| Formula | Symmetry | Case | Theory | Result |
|---|---|---|---|---|
| UNbB₄ | P6/mmm | - | r²SCAN | reflectance at a wavelength of 450 nm 53 %; reflectance at a wavelength of 550 nm 56 %; reflectance at a wavelength of 633 nm 58 %; reflectance at a wavelength of 650 nm 59 % |
| CoIn₂ | P4/mmm | - | r²SCAN | reflection dip wavelength λ_dip 440 nm; reflectance at the dip 44 % |
| In₇GeIrO₈ | F4̄3m | substitutional fluorine on the oxygen site (F_O), site 16e at 0.6 0.6 0.6, in the growth that favours it most | r2SCAN with HSE06 band edges | defect formation energy of the +1 charge state for EF at the valence band edge -0.97 eV; defect formation energy of the 0 charge state for EF at the valence band edge 0.41 eV; defect formation energy of the -1 charge state for EF at the valence band edge 2.31 eV |
| (NO2)SbF6 | Cmmm | - | r2SCAN+rVV10 | conduction-band effective mass 9.30 m₀ |